DFT results

According to vdW-DF3-opt1, the (11-20) facet of kotulskite (PdTe) (8.3 Å thick) has a surface energy γ of 0.70 J/m^2.

At the r2SCAN+U level, a (10-10)-oriented BaMn$_{2}$F$_{6}$ surface (P-31m) (terminated by 2 F, with Mn beneath) shows a surface energy γ of 0.63 J/m^2.

According to hybrid DFT (HSE06), a (100)-oriented ZrTiN surface (Pmmn) (9.5 Å thick) (remark: doubtful: it includes the strain energy of another functional's geometry) has a surface energy γ of 2.51 J/m^2.

According to r2SCAN+SOC, the (100) surface of Pt2CuGa (I4/mmm) (9.9 Å film) has a surface energy γ of 1.81 J/m^2.

At the DFT (r2SCAN) level, a (12-32)-oriented ordered Ba$_{0.25}$Sr$_{0.75}$Te$_{0.5}$Se$_{0.5}$ surface (R-3m) shows a surface energy γ of 0.52 J/m^2.

At the DFT-PBEsol level, a (130)-oriented Ta$_{15}$C$_{13}$ surface (Immm) shows a surface energy γ of 1.95 J/m^2.

According to DFT (r2SCAN), a (010)-oriented Lu$_{2}$SnS$_{5}$ surface (Imm2) has a surface energy γ of 0.12 J/m^2.

At the r2SCAN+rVV10 level, a (100)-oriented ordered AlSb$_{0.75}$As$_{0.25}$ surface (P-43m) shows a surface energy γ of 1.02 J/m^2.

According to DFT (r2SCAN), a (30-1)-oriented ordered BeGeAs$_{1.5}$P$_{0.5}$ surface (C2) has a surface energy γ of 1.00 J/m^2.

According to r2SCAN+rVV10, the (11-21) surface of Tl4As2O7 (P-3m1) has a surface energy γ of 0.45 J/m^2.

According to DFT (r2SCAN), a (001)-oriented Sc$_{2}$Mn$_{3}$Co surface (Cmcm) has a surface energy γ of 1.93 J/m^2.

At the DFT (r2SCAN) level, a (14-50)-oriented KSr$_{6}$ surface (R-3) shows a surface energy γ of 0.29 J/m^2.

At the r2SCAN+rVV10 level, a (210)-oriented NaPF$_{6}$ surface (Fm-3m) shows a surface energy γ of 0.25 J/m^2.

According to DFT (r2SCAN), the (10-10) surface of Ta9WGa6C2 (P312) has a surface energy γ of 2.38 J/m^2.

According to PET-OMat-S (machine-learned potential), the (010) surface of Sc2IrCoGa4 (Amm2) (4.1 Å film) has a surface energy γ of 1.42 J/m^2.

According to DFT (r2SCAN), a (0001)-oriented Sr$_{2}$IrIn$_{2}$As$_{3}$ surface (P-6m2) has a surface energy γ of 0.87 J/m^2.

According to DFT (r2SCAN), a (20-21)-oriented hexagonal close-packed Ni surface has a surface energy γ of 2.24 J/m^2. Experiment gives Ni (Fm-3m) a mean surface energy of 2.3 J/m².

According to HSE12s+SOC, a (11-20)-oriented Bi$_{2}$AsS surface (R-3m) (4.0 Å thick) (remark: doubtful: it includes the strain energy of another functional's geometry) has a surface energy γ of 0.19 J/m^2.

According to DFT (r2SCAN), a (01-12)-oriented ScTi$_{4}$Mn$_{2}$ surface (R-3m) has a surface energy γ of 1.78 J/m^2.

According to DFT (r2SCAN), a (011)-oriented Sc$_{2}$Ge$_{3}$ surface (Immm) (terminated by half a plane of Ge, with Sc beneath) has a surface energy γ of 0.85 J/m^2.

At the r2SCAN+rVV10 level, the (101) surface of HgSnBi2 (Pmmn) (remark: perhaps lowered by a distortion) shows a surface energy γ of 0.48 J/m^2.

According to DFT (r2SCAN), the (010) surface of Eu2W3O12 (C2/c) (ending in 4 O over 2 O) has a surface energy γ of 0.50 J/m^2.

At the DFT (r2SCAN) level, a (100)-oriented AgCu$_{2}$NbSe$_{4}$ surface (P-42m) shows a surface energy γ of 0.43 J/m^2.

According to DFT (r2SCAN), the (120) surface of Ti8ON3 (P2/m) has a surface energy γ of 2.54 J/m^2.

According to DFT (r2SCAN), a (110)-oriented Cs$_{2}$AgRhF$_{6}$ surface (Fm-3m) (6.2 Å thick) has a surface energy γ of 0.43 J/m^2.

At the DFT (r2SCAN) level, a (11-23)-oriented LiCa$_{2}$Pd$_{3}$ surface (R-3m) shows a surface energy γ of 0.98 J/m^2.

At the DFT (r2SCAN) level, a (01-18)-oriented Pb$_{2}$O$_{3}$ surface (R-3) (terminated by half a plane of O, with Pb, half a plane of O and Pb beneath) shows a surface energy γ of 0.41 J/m^2.

According to DFT (r2SCAN), a (001)-oriented YbGa$_{2}$Al$_{2}$ surface (I4/mmm) (terminated by half a plane of Yb, with Ga beneath) has a surface energy γ of 0.94 J/m^2.

At the DFT (r2SCAN) level, a (11-21)-oriented Al$_{3}$SiCN$_{3}$ surface (P3m1) (remark: may be polar) shows a surface energy γ of 2.98 J/m^2.

According to HSE03, a (110)-oriented VHfTaC$_{3}$ surface (I4mm) (8.8 Å thick) (remark: doubtful: it includes the strain energy of another functional's geometry) has a surface energy γ of 1.29 J/m^2.

At the r2SCAN+rVV10 level, the (102) surface of NaInSe2 (I-42d) shows a surface energy γ of 0.51 J/m^2.

At the DFT (r2SCAN) level, a (11-1)-oriented Nd$_{2}$SiO$_{5}$ surface (C2/c) shows a surface energy γ of 1.11 J/m^2.